Computed values

ZnBeSe₂ (space group P3m1, trigonal) was studied in DFT-r2SCAN, where its bulk modulus equals 70 GPa.
Mg₂AlSi₂ (space group P1̄, triclinic) was studied in DFT-r2SCAN, where its avg. Bader vol. (Mg) equals 6.9 Å³, its avg. Bader vol. (Al) equals 10.1 Å³ and its avg. Bader vol. (Si) equals 33.7 Å³.
Within DFT-PBEsol, Mg₂Gd (space group Fd3̄m, cubic) is found to have a net spin moment of 2.5 Bohr magnetons per atom.
LaRhH₄ (space group Immm, orthorhombic) was studied in DFT-r2SCAN, where its average volume per atom equals 11 A^3/atom.
A chlorine atom occupying an oxygen site (ClO) in amorphous yttrium-oxygen (40 at.% Y and 60 at.% O) (mean over sites) was studied in DFT-r2SCAN (remark: the same calculation in HSE06 failed its lab check; a learned potential made the glass), where its donor level (1+/0) above E_v equals 3.77 eV, its acceptor level (0/1-) above E_v equals 3.84 eV and its transition level (1+/1-) above E_v equals 3.80 eV.
Ca₂Zn₃In (space group Cm, monoclinic) was studied in DFT-r2SCAN, where its lightness in the CIE L*a*b* color space equals 85, its CIELAB a* equals -1, its yellowness (b*) equals 6 and its metric chroma C*_ab equals 6.
Pt₂Au(011̄1) (space group P3̄m1, trigonal) was studied in DFT-r2SCAN, where its E_surf equals 1.4 J m⁻².
Within DFT-r2SCAN, ordered TiNiCuIn₀.₅Al₀.₅ (space group P4̄m2, tetragonal) is found to have a reflectance (λ = 450 nm) of 42 %, a reflectance (λ = 550 nm) of 44 %, a reflectance (λ = 633 nm) of 43 % and a reflectance (λ = 650 nm) of 43 %.
Ca₂GeP₂ (space group Cmc2₁, orthorhombic) was studied in DFT-HSE06, where its calculated direct band gap equals 1.05 eV and its calculated SOC-corrected band gap equals 0.66 eV.
Tl4OIBr (space group P21/m) was studied in r2SCAN+rVV10, where its per-atom electron population of the occupied Tl(6s) states equals 1.8, its DOS-weighted average of E − E_VBM over occupied Tl 6s states equals -3.69 eV, its per-atom electron population of the occupied Tl(6p) states equals 0.9, its DOS-weighted average of E − E_VBM over occupied Tl 6p states equals -2.50 eV, its per-atom electron population of the occupied O(2p) states equals 4.9 and its DOS-weighted average of E − E_VBM over occupied O 2p states equals -1.76 eV.
Mg2ZnBeTe4 (space group I-4) was studied in r2SCAN+rVV10, where its shear elastic modulus equals 20 GPa and its Young modulus equals 53 GPa.
Within r2SCAN + spin-orbit coupling, InOF (space group Pbcm, orthorhombic) is found to have a spin splitting ΔE_VB of 0.00 meV, a spin-splitting parameter α of the valence band of 0.00 eV Å, a spin splitting of the conduction band of 0.00 meV and a SOC-induced spin-splitting parameter α (conduction band) of 0.00 eV Å.
Within r2SCAN+rVV10 with HSE06 band edges, In on Cd's site in MgCd4Te5 (space group R3m) (site 3a at 0 0 0.2, in the growth that favours it most) (remark: further charges may be stable) is found to have a formation energy E_f of the defect with charge +1 for a Fermi level at the top of the valence band of -0.85 eV and a formation energy E_f of the defect with charge -1 for a Fermi level at the top of the valence band of 2.70 eV.
Within DFT-r2SCAN, BaAuInAl₂ (space group I4mm, tetragonal) is found to have a per-atom electron population of the occupied Ba(5p) states of 5.9, an occupied Ba 5p band center relative to the Fermi level of -13.46 eV, a per-atom electron population of the occupied Au(5d) states of 9.6, an occupied Au 5d band center relative to the Fermi level of -5.26 eV, a per-atom electron population of the occupied In(5s) states of 1.3 and an occupied In 5s band center relative to the Fermi level of -5.48 eV.
Within DFT-HSE06, TiSiP₂ (space group Pm, monoclinic) is found to have a calculated bandgap of 0.0 eV.
Ca2WO5 (space group C2) was studied in DFT-r2SCAN, where its distance to the convex hull equals 71 meV/atom, its cohesive energy of the solid equals 6.22 eV/atom, its D_calc equals 4.75 g/cm³ and its energy of formation including the spin-orbit interaction equals -2.918 eV/atom.